Computed values

Within GW (G₀W₀@r2SCAN), CdIn4Se7 (C2/c) is found to have a calculated band gap of 1.03 eV.